compound & space group & functional & result \\
\hline
IrSiS & #4 & r²SCAN & elastic constant (C11) 337 GPa; elastic constant (C12) 84.2 GPa; elastic constant (C13) 95.3 GPa; elastic constant (C22) 378 GPa; elastic constant (C23) 84.5 GPa; elastic constant (C33) 356 GPa \\
IrMg & #12 & r²SCAN & elastic constant (C46) 27.9 GPa \\
lanthanum hafnate (La$_2$Hf$_2$O$_7$) & #36 & r²SCAN & elastic constant (C44) 23.4 GPa; elastic constant (C55) 93.2 GPa; elastic constant (C66) 77.8 GPa \\
GaPtYCa & #38 & r²SCAN & elastic constant (C44) 24.3 GPa; elastic constant (C55) 35.7 GPa; elastic constant (C66) 32.9 GPa \\
perovskite RuPrO$_3$ & - & r²SCAN & elastic constant (C44) 39.6 GPa; elastic constant (C55) 97.2 GPa; elastic constant (C66) 78.1 GPa \\
tetragonal TmAgTe2 & - & r2SCAN+rVV10 and r2SCAN & elastic constant (C11) 74.4 GPa; elastic constant (C12) 36.5 GPa; elastic constant (C13) 41.4 GPa; elastic constant (C33) 69.4 GPa; elastic constant (C44) 29.7 GPa; elastic constant (C66) 40.8 GPa \\
AgMg$_2$Ca$_3$ & #123 & r²SCAN & elastic constant (C11) 42.8 GPa; elastic constant (C12) 21.9 GPa; elastic constant (C13) 26.1 GPa; elastic constant (C33) 34.0 GPa; elastic constant (C44) 24.1 GPa; elastic constant (C66) 16.7 GPa \\
Au$_6$AgCa$_3$Ge$_4$ & #44 & r²SCAN & elastic constant (C44) 31.5 GPa; elastic constant (C55) 26.8 GPa; elastic constant (C66) 14.4 GPa \\
ZrGeTe$_3$ & #62 & r2SCAN+rVV10 & elastic constant (C11) 33.6 GPa; elastic constant (C12) 16.2 GPa; elastic constant (C13) 14.3 GPa; elastic constant (C22) 69.3 GPa; elastic constant (C23) 10.4 GPa; elastic constant (C33) 26.4 GPa \\
Sr2MgZn2 & C2/c & r²SCAN & elastic constant (C46) -3.5 GPa \\
Ga$_4$Ca$_3$O$_9$ & #35 & r²SCAN & elastic constant (C44) 38.9 GPa; elastic constant (C55) 31.7 GPa; elastic constant (C66) 41.9 GPa \\
Sc2WC2 & C2/c & r²SCAN & elastic constant (C46) 16.1 GPa \\